monoclinic ZrO2 in P21/c, P on O's site, site 4e at 0.43 0.17 0.66 / DD-RSH-CAM (remark: further charges may be stable) / E(+3/+1) - E$_{VBM}$ 3.72 eV / E$_{CBM}$ - E(+3/+1) 2.56 eV / E(+1/−1) - E$_{VBM}$ 4.21 eV / E$_{CBM}$ - E(+1/−1) 2.06 eV
In3AlN4 in Cm, holes / HSE06 with spin–orbit coupling / maximum PF/τ at room temperature 12 ×10¹⁰ W/(m K² s) / maximum PF/τ at 600 K 35 ×10¹⁰ W/(m K² s) / maximum PF/τ at 900 K 57 ×10¹⁰ W/(m K² s)
Y2Cu3Si in Fmmm / r2SCAN meta-GGA / intraband plasma frequency 3.61 eV / rms band velocity at the Fermi level 3.79 ×10⁵ m/s / resistivity–mean free path product (ρλ) 16.3 ×10⁻¹⁶ Ω m² / minimum plasma frequency 3.10 eV / maximum plasma frequency 3.95 eV / figure of merit ρλ along the optimal transport axis 14.6 ×10⁻¹⁶ Ω m²
delafossite AgInO$_2$ in R$\bar{3}$m, Ag$_\text{In}$ defect / r2SCAN with HSE06 band edges / no. of unpaired electrons for defect charge +2 0.00 / no. of unpaired electrons for defect charge +1 1 / no. of unpaired electrons for defect charge 0 2 / no. of unpaired electrons for defect charge -1 1
rhombohedral ordered GaP$_{0.2}$As$_{0.4}$Sb$_{0.4}$ in R3m / r2SCAN meta-GGA / lowest zone-center optical phonon frequency (negative if imaginary) 38.08 cm^-1 / directionally averaged lattice thermal conductivity κ$_L$ at room temperature 19.71 W/(m·K) / lattice thermal conductivity perpendicular to the c axis at room temperature 22.64 W/(m·K) / direction-averaged lattice contribution to the thermal conductivity at room temperature with every element isotopically pure 20.16 W/(m·K)
kosmochlor (NaCrSi$_2$O$_6$) / GGA-PBEsol / ΔH$_f$ -2.52 eV atom⁻¹
orthorhombic LaMg$_2$Bi$_3$ in Pmc2$_1$ / r2SCAN+rVV10 / Fermi-level DOS projected onto La 5d orbitals (per eV per La atom) 0.13 / Fermi-level DOS projected onto La 4f orbitals (per eV per La atom) 0.030 / Fermi-level DOS projected onto Bi 6s orbitals (per eV per Bi atom) 0.006 / Fermi-level DOS projected onto Bi 6p orbitals (per eV per Bi atom) 0.13
monoclinic V$_3$SIBr$_6$ in Cm / r2SCAN+U+rVV10 / hole effective mass parallel to the layers 4.0 m0 / density of states effective mass of holes 4.7 m0 / effective DOS N$_v$ (T = 300 K) 2.5e+20 cm⁻³ / energy offset ΔE to the next same-spin valence band 0.02 eV / energy separation between the spin-up and spin-down valence-band maxima 0.45 eV
triclinic Sr(AsF$_6$)F in P$\bar{1}$ / r2SCAN meta-GGA / single-crystal elastic constant C11 80.3 GPa / single-crystal elastic constant C12 22.6 GPa / single-crystal elastic constant C13 10.2 GPa / single-crystal elastic constant C22 63.1 GPa / single-crystal elastic constant C23 40.1 GPa / single-crystal elastic constant C33 47.6 GPa
hexagonal SrPtSb in P$\bar{6}$m2 / r2SCAN meta-GGA / bulk modulus B$_0$ 68 GPa
triclinic LiNb$_2$O$_5$ in P1 / HSE06 hybrid DFT / calculated energy gap 1.88 eV
Sr₂CuTeO₆ (strontium copper tellurate) in No. 87 / HSE06 hybrid DFT / calculated energy gap 3.53 eV
tetragonal Ti$_6$NbZn in P4/mmm / r2SCAN meta-GGA / DOS at E$_F$ 1.15 per eV per atom
triclinic C$_{20}$H$_{10}$F$_8$O$_4$ in P$\bar{1}$ / TASK / electron band mass 4.48 m0
PtRh3 in Cmmm / optPBE-vdW / lowest zone-center optical phonon frequency (negative if imaginary) 113.2 cm^-1
P4/nmm SnO(001) on Pna21 BiInO3(110) / r2SCAN+rVV10 with HSE06 band edges / band offset VBM(SnO) − VBM(BiInO$_3$) 1.38 eV
MgCd2Te3 in Cc / r2SCAN+rVV10 / single-crystal elastic constant C46 -5.2 GPa
orthorhombic BaZnS$_2$ in Pnma / AMSET without the carriers' screening of phonons (r2SCAN's bands fitted to HSE06's, with spin-orbit coupling) / AMSET-calculated hole mobility μ$_h$ at 600 K 4 cm² V⁻¹ s⁻¹ / maximum p-type power factor at 600 K from AMSET 3.2 μW/(cm K²) / AMSET thermopower at 600 K for 10¹⁹ cm⁻³ hole doping 406 μV K⁻¹ / peak p-type ZT at 600 K with an assumed lattice thermal conductivity 0.17 / μ$_h$ (AMSET, 600 K, second-best axis) 1 cm² V⁻¹ s⁻¹ / Fröhlich scattering rate for holes in the pristine material at 600 K 568.0 per ps
monoclinic TeSe$_3$O$_8$ in Pm, +1% [010] uniaxial strain / r2SCAN+D3(BJ) / calculated minimum direct band gap 3.913 eV
triclinic C$_{28}$H$_8$F$_{10}$S$_4$ in P$\bar{1}$ / r2SCAN+rVV10 / formation energy relative to the convex hull 331 meV per atom / E$_{coh}$ per atom 5.42 eV atom⁻¹ / D$_{calc}$ 1.93 g cm⁻³
rhombohedral NaAg(CO$_3$)$_2$ in R$\bar{3}$ / r2SCAN meta-GGA / in-plane (ab) electron effective mass 6.1 m0 / electron m* (∥ c) 15 m0
tetragonal W$_2$MnPd$_9$ in P4/mmm / GGA-PBEsol / lowest zone-center optical phonon frequency (negative if imaginary) 68.61 cm^-1
Ba5P2O2 in Ima2, electrons / r2SCAN with spin–orbit coupling / (PF/τ)_max (300 K, abs(S) ≥ 100 μV/K) 2.5 ×10¹⁰ W/(m K² s) / (PF/τ)_max (600 K, abs(S) ≥ 100 μV/K) 12 ×10¹⁰ W/(m K² s)
rhombohedral CaBi$_3$O$_6$ in R$\bar{3}$, (11$\bar{2}$0) surface plane / r2SCAN meta-GGA / electron work function 4.31 eV
trigonal Pt$_7$Ni$_2$ in P$\bar{3}$1m, (11$\bar{2}$0) biaxial strain, ε = +2.4% / r2SCAN meta-GGA / volume per atom 14.9 Å³/atom
rhombohedral Nb$_3$Mn$_8$Ga in R3m / r2SCAN meta-GGA / bulk modulus B$_0$ 88 GPa
Zr3IrPdAuZn3 in P-6 / r2SCAN meta-GGA / shortest Au–Zn distance 2.63 angstrom / shortest Pd–Zn distance 2.65 angstrom / shortest Ir–Zn distance 2.69 angstrom / shortest Zr–Ir distance 2.74 angstrom
Pb(OH)Cl in Pnma / r2SCAN meta-GGA / zz component of the Pb electric-field-gradient tensor in its principal axis system 17.2 ×10²¹ V/m² / asymmetry parameter of the electric field gradient at Pb 0.63 / zz component of the O electric-field-gradient tensor in its principal axis system 10.4 ×10²¹ V/m² / asymmetry parameter of the electric field gradient at O 0.04 / unsigned quadrupole coupling constant (QCC) of O 6.46 MHz / O NQR frequency ν$_{NQR}$ (highest line) 1.94 MHz
tetragonal AgPdF$_4$ in I4/mcm / r2SCAN meta-GGA / wavelength of the dip in reflectivity 430 nm / reflectivity at the dip 3 %
monoclinic ordered PtGeTe$_{0.5}$Se$_{0.5}$ in P2$_1$, -1% [010] uniaxial strain / PET-OMAD-S (machine-learned potential) / volume per atom 19.3 Å³/atom
Mg4Al6O12Te in I-43m / r2SCAN meta-GGA / net magnetization 0.00 Bohr magnetons per atom
PbGe3Se4 in Pm / derived from AMSET without the carriers' screening of phonons (r2SCAN's bands fitted to HSE06's, with spin-orbit coupling), and from the phonons' Boltzmann equation (r2SCAN+rVV10) / p-type zT_max at 600 K with κ$_{lat}$ extrapolated from 300 K 0.421